First-principles data

Ru (Fm-3m) | CHGNet 0.3.0 (machine-learned potential) | unit-cell volume: 55.88 Å³ | number of atoms in the cell: 4
MnZnSeTe (Pm) | GGA-PBEsol | volume of the conventional unit cell (4 atoms): 81.68 Å³
InBi (Fm-3m) | DFT-LDA | unit cell volume (Z = 4): 234.1 Å³
InPOTeSe2 (P1) | GGA-PBEsol | volume of the conventional unit cell: 156.4 Å³ | number of formula units Z: 1 | volume per atom: 26.07 Å³